Computed values

| formula | space group | functional | remark | result |
|---|---|---|---|---|
| C2H5N3NaO4PS | P-1, #2 | r2SCAN+rVV10 | - | average Bader charge of S -1.09 e |
| amorphous Sb42Ge25Te33 | - | r2SCAN+rVV10 | a learned potential made the glass | density 5.849 g cm⁻³; elastic modulus 30.154 GPa; average coordination number 3.017; bond length averaged over all bonds 2.781 Å; formation energy per atom 0.084 eV atom⁻¹ |
| Ag4AuAl | Cmmm | r2SCAN | - | bare Drude plasma energy 7.77 eV; minimum Drude plasma frequency over polarization directions 7.17 eV; plasmonic quality factor −ε1/ε2 at 633 nm 2.9; absorptance averaged over the solar spectrum in the opaque limit 17 %; light transmittance τv of a 10 nm layer 45 %; width of the hyperbolic region 0.00 eV |
| CuAg2YF8 | P-1, #2 | r2SCAN+U | - | zz component of the Ag electric-field-gradient tensor in its principal axis system 10.6 ×10²¹ V/m²; asymmetry parameter η of the Ag EFG tensor 0.64; zz component of the Y electric-field-gradient tensor in its principal axis system 5.45 ×10²¹ V/m²; asymmetry parameter η of the Y EFG tensor 0.86; zz component of the Cu electric-field-gradient tensor in its principal axis system -16.2 ×10²¹ V/m²; asymmetry parameter η of the Cu EFG tensor 0.09 |
| HgNa2SI2 | Cmcm, #63 | r2SCAN+rVV10 | - | zz component of the Na electric-field-gradient tensor in its principal axis system -0.45 ×10²¹ V/m²; asymmetry parameter η of the Na EFG tensor 0.86; magnitude of the Na quadrupole coupling constant 1.13 MHz; highest zero-field quadrupole resonance frequency of the Na nuclei 0.633 MHz; zz component of the S electric-field-gradient tensor in its principal axis system -16.5 ×10²¹ V/m²; asymmetry parameter η of the S EFG tensor 0.12 |
| Ni2MgTl3F9 | P-3m1, #164 | r2SCAN+U | - | occupation n_6s per Tl atom 1.9; centre of gravity of the occupied Tl 6s states with respect to the top of the valence band -1.91 eV; occupation n_6p per Tl atom 0.5; centre of gravity of the occupied Tl 6p states with respect to the top of the valence band -3.75 eV; occupation n_3d per Ni atom 8.1; centre of gravity of the occupied Ni 3d states with respect to the top of the valence band -2.73 eV |
| CaZn2GaAl | I-4m2 | PBEsol | - | K0 66 GPa |
| SnMg2SiN4 | I-42m, #121 | Boltzmann equation in r2SCAN | - | Wigner coherence term as a fraction of the total lattice thermal conductivity at 300 K (r2SCAN, Boltzmann transport) 0.31 %; anisotropy factor κ_lat(max)/κ_lat(min) at T = 300 K from the BTE with the r2SCAN meta-GGA 1.27; lattice contribution to the thermal conductivity along the least conducting axis at 300 K, calculated by solving the BTE with the r²SCAN functional 41.86 W m-1 K-1; mode-averaged phonon linewidth normalized by frequency at 300 K with the r2SCAN meta-GGA 0.3 %; average κL (r2SCAN, 300 K) 49.32 W m-1 K-1 |